Simulation summary

| formula | symmetry | case | theory | result |
|---|---|---|---|---|
| Zr2RhGa3 | Cm, No. 8 | - | r2SCAN | states at the Fermi level 0.59 per eV per atom |
| Ca5ScIn6 | Immm, No. 71 | - | r2SCAN | states at the Fermi level per eV per atom of its element (Ca 3d) 0.30; states at the Fermi level per eV per atom of its element (Sc 3d) 0.94; states at the Fermi level per eV per atom of its element (In 5s) 0.045; states at the Fermi level per eV per atom of its element (In 5p) 0.40 |
| BaV3O8 | C2/m, No. 12 | - | r2SCAN | net magnetic moment 0.1 μB per atom |
| SnIrSe | Pbca | - | r2SCAN, over all directions | mean electron effective mass 2.19 electron masses |
| TiRuRhAl | F-43m, No. 216 | - | HSE06 | calculated smallest direct gap 0.574 eV |
| Ti3V2Mn3 | Immm, No. 71 | - | r2SCAN | bulk modulus 101 GPa |
| In3PS3 | Pmn2_1, No. 31 | at a temperature of 600 K | r2SCAN+rVV10 | frequency below which heat is carried in 100 nm grains (50%) 46 cm-1; frequency below which heat is carried in 100 nm grains (90%) 105 cm-1 |
| RbKNa2Te2 | P4mm, No. 99 | - | r2SCAN+rVV10 | mean electron effective mass 0.25 electron masses |
| BaSrPtZn | R3m, No. 160 | - | r2SCAN+rVV10 | reflectance (450 nm) 52 %; reflectance (550 nm) 48 %; reflectance (633 nm) 59 %; reflectance (650 nm) 58 % |
| CdZnTe2 | I-42d | (102) surface, ending in Te over Cd2Zn2Te2, from the bulk band edges | HSE06 | surface electron affinity 3.8 eV |
| RbLiPdCl6 | P312 | - | r2SCAN+SOC | valence spin splitting 57 meV; conduction spin splitting 6 meV |
| TaAg2Al3 | P4mm, No. 99 | - | MACE-MPA-0 (machine-learned potential) | lowest optical phonon at the zone centre (negative if imaginary) 47.46 cm⁻¹ |